{"compound": "C₆H₇Br₄NTi", "space_group": "P2₁/c", "method": "r2SCAN+rVV10", "energy above the convex hull [meV/atom]": 131, "atomisation energy per atom [eV/atom]": 4.53, "ρ [g/cm3]": 2.69}
{"compound": "K₄SiGeSb₄", "space_group": "I222", "method": "PBEsol", "bulk modulus [GPa]": 18}
{"compound": "Sr₂Ni₄ZnGe₃ (strontium nickel zinc germanide)", "space_group": "P4̄m2", "method": "r2SCAN", "ħω_p (intraband, unscreened) [eV]": 4.27, "lowest bare plasma energy over all polarisations [eV]": 3.37, "lowest volume plasmon energy E_p [eV]": 13.85, "LSPR quality factor −ε′/ε″ (λ = 633 nm)": 0.48, "solar energy absorption of an opaque layer [%]": 38, "T_lum (film thickness 10 nm) [%]": 35}
{"compound": "Mg3Cd(CO3)4", "space_group": "R32", "method": "r2SCAN with spin–orbit coupling", "spin-splitting energy ΔE (VB) [meV]": 3, "spin splitting of the conduction band [meV]": 0.00}
{"compound": "C₃H₉ClSn", "space_group": "P2₁/m", "system": "at 1 GPa", "method": "HSE06+D3", "lattice parameter a [Å]": 6.038, "b-axis length [Å]": 7.633, "unit cell dimension c [Å]": 6.644, "ρ [g/cm3]": 2.161, "average distance from each atom to its closest neighbor [Å]": 1.256, "distance from hydrogen to the closest atom in its first coordination shell [Å]": 1.087}
{"compound": "TaMo₂B₄ (tantalum molybdenum boride)", "space_group": "Immm", "method": "r2SCAN", "ρλ along the worst axis [×10⁻¹⁶ Ω m²]": 11.3}
{"compound": "Ga₃MoTe₅ (gallium molybdenum telluride)", "space_group": "P312", "system": "interstitial hydrogen atom (Hᵢ)", "method": "r2SCAN+rVV10, against HSE06's band edges", "donor ionisation energy (E_C − E_D) [eV]": 0.76, "E_A − E_V [eV]": 0.47, "deepest defect level measured from the nearest band edge [eV]": 0.47, "H⁺ interstitial formation energy at the valence band edge [eV]": 1.23}
{"compound": "BaCa2Si3O9", "space_group": "P-1", "system": "O vacancy, site 2i at 0.23 0.6 0.88, in the growth that favours it most", "method": "r2SCAN with HSE06 band edges", "remark": "further charges may be stable", "ΔE_f(q = +2) with the Fermi energy at the VBM [eV]": -4.01, "ΔE_f(q = +1) with the Fermi energy at the VBM [eV]": -1.42, "ΔE_f(q = 0) with the Fermi energy at the VBM [eV]": 1.09, "ΔE_f(q = -1) with the Fermi energy at the VBM [eV]": 7.32, "ΔE_f(q = -2) with the Fermi energy at the VBM [eV]": 14.15}
{"compound": "beta-Y2Si2O7", "space_group": "C2/m", "method": "r2SCAN", "formation energy per atom [eV/atom]": -3.50}
{"compound": "TaPt₃ intermetallic", "space_group": "Pmmn", "system": "(101) face", "method": "r2SCAN", "workfunction [eV]": 5.26}
{"compound": "CaAg2Ge2", "space_group": "P4/nmm", "method": "r2SCAN", "wavelength of the dip in reflectivity [nm]": 500, "minimum reflectance of the dip [%]": 37}
{"compound": "RbCsCl₂F₂", "space_group": "I4mm", "method": "r2SCAN shifted to the HSE06 gap", "long-wavelength refractive index": 1.66, "ε_∞": 2.75, "refractive index at a wavelength of 589 nm": 1.70, "optical anisotropy Δn in the long-wavelength limit": 0.487, "optical anisotropy Δn (589 nm)": 0.567, "optical absorption edge at 1 μm⁻¹ (direct transitions only) [eV]": 4.85}